Simulation summary

| Compound | Space group | Method | Remark | Direct absorption edge (α = 1 μm⁻¹) [eV] | Theoretical optical absorption onset relative to Eg [eV] | Direct absorption edge (α = 10 μm⁻¹) [eV] | Direct contribution to the absorption coefficient at 589 nm [per μm] | Photovoltaic efficiency limit of a 0.5 μm film from direct optical transitions [%] |
|---|---|---|---|---|---|---|---|---|
| güggenite (Cu2MgO3) | - | r2SCAN shifted to the HSE06 gap | - | 3.66 | 0.08 | 3.67 | 0.00 | 0.7 |
| monoclinic VPO4·2H2O | P2_1/c | r2SCAN+U shifted to the HSE06 gap | - | 3.28 | 0.17 | 5.32 | 0.00 | 2.1 |
| monoclinic SrAgTaS4 | P2_1/m | r2SCAN+rVV10 shifted to the HSE06 gap | - | 3.19 | 0.31 | 3.32 | 0.00 | 2.6 |
| triclinic C13H12HgN8 | P-1 | r2SCAN+rVV10 shifted to the HSE06 gap | - | 2.83 | 0.04 | 3.30 | 0.00 | 6.4 |
| monoclinic Na2SrCeO4 | P2/m | r2SCAN shifted to the HSE06 gap | - | 4.40 | 0.29 | 4.83 | 0.00 | 0.0 |
| trigonal CsMgSbCl6 | P312 | r2SCAN+rVV10 shifted to the HSE06 gap | - | 4.44 | 0.09 | 4.46 | 0.00 | 0.0 |
| monoclinic CsBi(CO3)2 | C2/c | r2SCAN shifted to the HSE06 gap | - | 5.86 | 0.10 | 6.17 | 0.00 | 0.0 |
| orthorhombic RbPbBr3 (rubidium lead tribromide) | Cmcm | r2SCAN shifted to the HSE06 gap + spin-orbit coupling | - | 2.88 | 0.13 | 3.24 | 0.00 | 5.7 |
| Rb3PmTb2Se6 | C2/m | r2SCAN+rVV10 shifted to the HSE06 gap | 4f levels left out | 3.37 | 0.70 | 3.47 | 0.00 | 1.5 |
| monoclinic MnGe2F6 | C2/c | r2SCAN+U+rVV10 shifted to the HSE06 gap | - | 5.08 | 0.28 | 5.49 | 0.00 | 0.0 |
| hexagonal BaZrSi3O9 (barium zirconium silicate) | P-6c2 | r2SCAN shifted to the HSE06 gap | - | 6.61 | 0.09 | 7.09 | 0.00 | 0.0 |
| melilite-type Na2ZnV2O7 | - | r2SCAN shifted to the HSE06 gap | - | 4.92 | 0.02 | 5.25 | 0.00 | 0.0 |